BaHg(SeO3)2 [R-3, No. 148] | r2SCAN | nearest neighbours (Se–O): 1.71 Å | nearest neighbours (Hg–O): 2.41 Å | nearest neighbours (Ba–O): 2.79 Å
post-perovskite calcium iridate | r2SCAN | cohesive energy with spin-orbit coupling: 5.32 eV/atom
TiSn2O4 (titanium tin oxide) [P42/mbc, No. 135], Pm_{Sn}, in the growth that favours it most | r²SCAN with HSE06 band edges (remark: further charges may be stable) | formation energy with Fermi level in mid gap: 1.27 eV
KSbF6 (potassium hexafluoroantimonate) [R-3, No. 148] | PBEsol | elastic constant C33: 24.41 GPa | elastic constant C44: 6.45 GPa | Poisson's ratio (Hill average): 0.296 | longitudinal speed of sound in a polycrystal: 2.455 km/s | transverse speed of sound in a polycrystal: 1.322 km/s | elastic Debye temperature: 175.6 K
amorphous Hf77Ti23 oxide | r²SCAN+rVV10 (remark: a learned potential made the glass) | density: 8.39 g/cm³
skutterudite Co2Ge3S3, (10-11) surface plane, GeS2-terminated, with Ge beneath, from the bulk band edges | HSE06 | surface electron affinity: 3.66 eV
Mg4PtCu2 intermetallic [R-3m, No. 166] | r2SCAN | elastic constant (C11): 121 GPa | elastic constant (C12): 63.5 GPa | elastic constant (C13): 40.2 GPa | elastic constant (C33): 110 GPa | elastic constant (C44): 38.2 GPa | elastic constant (C14): -4.1 GPa
NbAu4Ag intermetallic [P4/mmm, No. 123], (110) surface plane, 8.1 Å film | r2SCAN | density of states within about 0.2 eV of the Fermi level: 0.544 states/eV per atom
CuHgNiF6 (copper mercury nickel fluoride) [P42nm, No. 102] | r²SCAN+U | site moments (Cu): -0.81 μB | site moments (Ni): 1.73 μB
NiAl3 (nickel trialuminide) [P42/n, No. 86] | r2SCAN | resistivity times mean free path along worst axis: 18.7 ×10⁻¹⁶ Ω m²
Cr5S6 [C2/m] | r2SCAN | formation energy: -0.97 eV/atom
LuAg2 intermetallic [I4/mmm, No. 139] | r2SCAN | plasma frequency: 5.02 eV | rms Fermi velocity: 7.76 ×10⁵ m/s | resistivity times mean free path: 16.4 ×10⁻¹⁶ Ω m² | lowest plasma frequency: 4.81 eV | highest plasma frequency: 5.12 eV | resistivity times mean free path along best axis: 16.0 ×10⁻¹⁶ Ω m²
Ti2C (dititanium carbide) [Pnma, No. 62], (100) surface plane, 14.9 Å film | HSE06 | work function: 2.48 eV
V2Te (vanadium telluride) [P4/nmm, No. 129] | HSE06+D3(BJ) | volume: 16.4 Å³/atom
Tl4SiCS6 [P-1, No. 2], (10-3) surface plane | r²SCAN+rVV10 (remark: perhaps lowered by a distortion) | surface energy: 0.22 J/m2
KNaSbAsF10 [P1, No. 1] | derived from HSE06, and from the study of self-trapping (r²SCAN+rVV10, with the carrier's self-interaction removed), with any spin-orbit correction | calculated band gap, with any spin-orbit shift, less the depth of the self-trapped hole's level: 1.57 eV
MgSn5Te6 [C2/m] | HSE06 | calculated least direct gap: 0.58 eV | calculated band gap with spin-orbit coupling: 0.32 eV | calculated least direct gap with spin-orbit coupling: 0.37 eV
DyCoC2 (dysprosium cobalt carbide) [Amm2, No. 38] | r2SCAN | plasma energy: 2.2 eV | root mean square Fermi speed: 0.26 ×10⁶ m/s | states of both spins at Fermi level: 0.32 per eV per atom | electron phonon coupling lambda: 0.25 | transport electron phonon coupling: 0.26 | phonon energy below which half of the transport coupling lies: 30 meV
Sn2TaSe4Te2 [P3m1, No. 156] | rVV10 | density of states within about 0.2 eV of the Fermi level: 0.481 states/eV per atom | shear modulus (Hill average): 14.71 GPa | Young's modulus (Hill average): 38.57 GPa | elastic constant C11: 80.60 GPa | elastic constant C12: 27.08 GPa | elastic constant C13: 18.32 GPa
NaAg2InCl6 (sodium silver indium chloride) [R3, No. 146] | r²SCAN+D3(BJ) (remark: doubtful) | hole mass (harmonic mean over directions): 2.721 m_e
Nb3Au2 intermetallic [I4/mmm, No. 139], +2.4% biaxial strain in the (001) plane, other dimensions held | mBEEF | density of states within about 0.2 eV of the Fermi level: 0.655 states/eV per atom | energy relative to the unstrained cell: 23.54 meV/atom | mean in-plane stress, positive in tension: 8.979 GPa
Sc3NiCu2 intermetallic [P4/mmm, No. 123], on the lattice of Sc3NiZn2 | r2SCAN | resistivity times mean free path, ρλ (along c): 12.41 10⁻¹⁶ Ω m²
amorphous Ga0.9Sn0.1O1.55 on GaN | r²SCAN with hybrid band edges (remark: a learned potential made the glass) | hole barrier: 1.081 eV
MgZn2S2Te [Imm2, No. 44], (100) surface plane, 8.0 Å film | HISS | surface electron affinity: 3.01 eV